Calculated properties

[HSE06] bismuth(III) arsenate (I4_1/a), (001) surface, outermost layer 2 O, subsurface BiAs, from the bulk band edges: surface electron affinity (EA) = 3.98 eV
[BEEF-vdW] Sc4CSb2 (I4/mmm), substitutional bismuth impurity at the antimony site (Bi_Sb), 1 in 10 (remark: doubtful: it includes the strain energy of another functional's geometry): energy of substitution = 0.59 eV
[r2SCAN with spin–orbit coupling] FrAsS3 (Immm): valence-band spin splitting = 0.00 meV, valence-band spin-splitting coefficient α = 0.00 eV Å, spin splitting of the conduction band = 0.00 meV, coefficient α of the linear-in-k spin splitting in the conduction band = 0.00 eV Å
[r2SCAN+U] CaMgMnCl6 (P42nm): formation energy from the elements = -2.14 eV/atom
[r2SCAN] Sc3Pd3In2Sn (Amm2): electronic DOS at the Fermi energy = 0.45 per eV per atom
[HSE06 with spin–orbit coupling] tetragonal TlInSe2 (I4/mcm), holes: thermoelectric power (TEP) at 300 K with doping of 1e+18 per cubic centimetre = 413 μV K⁻¹, thermoelectric power (TEP) at 300 K with doping of 1e+19 per cubic centimetre = 221 μV K⁻¹, thermoelectric power (TEP) at 300 K with doping of 1e+20 per cubic centimetre = 70 μV K⁻¹
[PBEsol] Y3AlN (Pm-3m): density of states within about 0.2 eV of the Fermi energy = 0.383 states/eV per atom
[r2SCAN] Mg4Sb2O9 (P-1): elastic stiffness C11 = 290 GPa, elastic stiffness C12 = 72.4 GPa, elastic stiffness C13 = 113 GPa, elastic stiffness C22 = 250 GPa, elastic stiffness C23 = 102 GPa, elastic stiffness C33 = 253 GPa
[r2SCAN] Ti2Ni4GaAl (P4/mmm): elastic stiffness C11 = 294 GPa, elastic stiffness C12 = 96.2 GPa, elastic stiffness C13 = 160 GPa, elastic stiffness C33 = 228 GPa, elastic stiffness C44 = 98.6 GPa, elastic stiffness C66 = 34.0 GPa
[r2SCAN] PtCuGa4 (P4/mmm): ρλ figure of merit along the worst transport axis = 10.4 ×10⁻¹⁶ Ω m²
[r2SCAN] Nd3Co3Ga (Cmcm): ⟨V_Bader⟩(Nd) = 22.3 Å^3, ⟨V_Bader⟩(Co) = 19.3 Å^3, ⟨V_Bader⟩(Ga) = 21.3 Å^3
[r2SCAN+rVV10] Ba2GaSnSe5 (Cmc2_1): electronic DOS at the Fermi energy = 0.30 per eV per atom
[HSE06] Li2Zn3Ge6O16 (P2_1): computed bandgap energy = 4.77 eV
[r2SCAN with spin–orbit coupling] Sc2Mn3Si5 (Ibam): magnetic anisotropy constant K = 0.17 MJ/m³, magnetocrystalline anisotropy energy = 0.052 meV per magnetic atom, spin-only magnetisation = 0.05 T
[r2SCAN+U] nickel antimonate (P4_2/mnm), at 300 K: lattice thermal conductivity along the a axis within a single 100 nm grain = 15 W/m-K, b-axis lattice thermal conductivity of a single 100 nm grain = 15 W/m-K, lattice thermal conductivity along the c axis within a single 100 nm grain = 16 W/m-K
[HSE06] amorphous InGaZnO4, Ce on In's site, mean over sites (remark: this method missed its lab check; a learned potential made the glass): vertical CTL (0 → +1) vs. VBM = 1.03 eV, vertical transition level (0 → +1), depth below the conduction band minimum = 1.64 eV